Calculated properties

r2SCAN+U predicts that Na2Cu2B12O21 (C2/c) has a B–O nearest-neighbor distance of 1.35 angstrom, a Cu–O nearest-neighbor distance of 1.95 angstrom and a Na–O nearest-neighbor distance of 2.33 angstrom.
r²SCAN gives Cs2BaNpO6 (Fm-3m) a Np–O nearest-neighbor distance of 1.99 angstrom, a Ba–O nearest-neighbor distance of 2.64 angstrom and a Cs–O nearest-neighbor distance of 3.29 angstrom.